Ca6N3IF2 (space group P-3m1) / r²SCANh / unit-cell volume: 211.8 Å³ / number of formula units Z: 1
L12 Fe3Pt (space group Pm-3m) / DFT-r2SCAN / unit cell volume: 52.56 Å³ / number of atoms in the cell: 4
Ca2Au3Ga (space group Cm) / DFT-PBEsol / cell volume V (Z = 2): 254.4 Å³
Cs3BAs2 (space group C2/c) / DFT-r2SCAN / cell volume (Z = 4): 953.8 Å³ / volume per atom: 39.74 Å³
CaMg2H6 (space group P4/mmm) / DFT-PBEsol / cell volume V: 104.6 Å³ / number of atoms in the cell: 9
Rb2Ag2SnSe4 (space group C222) / PET-MAD-S 1.6 (machine-learned potential) / unit cell volume: 565.0 Å³ / number of formula units Z: 2
Sr4GeSe5 (space group I4) / DFT-PBEsol / conventional cell volume (20 atoms): 571.6 Å³
LuRu3B (space group Pm-3m) / DFT (LDA) / conventional cell volume (Z = 1): 68.98 Å³
TiCu3 (space group Pm-3m) / EAM (force field) / cell volume: 52.83 Å³ / number of formula units Z: 1
Zr4C2SCl3 (space group P-3m1) / DFT-r2SCAN / volume of the conventional unit cell: 379.2 Å³ / number of formula units Z: 2
Sc6Pd5Pt (space group Immm) / DFT-r2SCAN / unit cell volume (Z = 2): 427.9 Å³
Cs4Ca2Cl4IBr3 (space group Amm2) / DFT-r2SCAN / volume of the conventional unit cell: 1085 Å³ / number of atoms in the cell: 28 / volume per atom: 38.75 Å³
MnCoB3 (space group Cmcm) / DFT-r2SCAN / cell volume (20 atoms): 154.0 Å³ / volume per atom: 7.700 Å³
Tl2LaLuO4 (space group P2/m) / r²SCAN+rVV10 / conventional cell volume (Z = 2): 284.8 Å³
PbY2O5 (space group Pbam) / DFT-r2SCAN / unit cell volume (16 atoms): 198.7 Å³
Cd8Te3Se5 (space group Cm) / rVV10 / unit cell volume (32 atoms): 970.9 Å³
BaCaZn2Ge2 (space group Imm2) / DFT-HSE06 / volume of the unit cell: 606.0 Å³ / number of formula units Z: 4
NiRh3Be16Al4 (space group P-43m) / DFT-r2SCAN / unit cell volume: 224.4 Å³ / number of formula units Z: 1
Ta8Pt (space group I4/mmm) / EAM (force field) / conventional cell volume (18 atoms): 322.1 Å³
CdHgMgTe3 (space group Imm2) / MACE-MPA-0 (machine-learned potential) / cell volume (12 atoms): 435.1 Å³ / volume per atom: 36.26 Å³
weberite-type Y3TaO7 (space group C2221) / DFT-r2SCAN / volume of the conventional unit cell: 585.2 Å³ / number of formula units Z: 4
Ag2Cu3Zn (space group P4/mmm) / DFT-HSE06 / volume of the unit cell (6 atoms): 85.76 Å³
Fr2TlInCl6 (space group Fm-3m) / DFT-r2SCAN / cell volume V: 1381 Å³ / number of formula units Z: 4
TaNbVSi6 (space group P2) / r²SCAN+SOC / unit cell volume: 124.9 Å³ / number of formula units Z: 1 / volume per atom: 13.88 Å³